First-principles data

[DFT-r2SCAN] Al4CuRu3 [#47]: ħω_p = 4.86 eV, rms Fermi velocity ⟨v_F²⟩^(1/2) = 7.47 ×10⁵ m/s, resistivity–mean free path product (ρλ) = 16.0 ×10⁻¹⁶ Ω m², minimum unscreened plasma frequency = 4.16 eV, largest intraband plasma frequency = 5.28 eV, resistivity × MFP along the best axis = 13.5 ×10⁻¹⁶ Ω m²
[DFT-r2SCAN] CuBi2KS4 [#36]: main component Vzz of the EFG tensor at K = -0.53 ×10²¹ V/m², potassium electric field gradient (EFG) asymmetry parameter = 0.23, K quadrupolar coupling magnitude = 0.772 MHz, maximum potassium nuclear quadrupole resonance (NQR) frequency = 0.389 MHz, main component Vzz of the EFG tensor at Cu = 7.91 ×10²¹ V/m², copper electric field gradient (EFG) asymmetry parameter = 0.35
[DFT-HSE06] MgO [Pm-3m]: high-frequency dielectric constant = 3.36, refraction index = 1.83, birefringence magnitude = 0.000, reflectance in the transparent region below the gap = 0.087, clamped-ion polarisability = 1.90 Å³ per formula unit; vs measured: MgO (cubic, Fm-3m): electronic permittivity 2.964; MgO (periclase, Fm-3m): refractive index 1.74 (visible light)
[DFT-r2SCAN] amorphous Co65Fe22Nb13 (remark: a learned potential made the glass): density (d) = 8.630 g cm⁻³, ⟨CN⟩ = 12.673, average bond length = 2.590 Å, formation energy per atom (E_form) = 0.074 eV atom⁻¹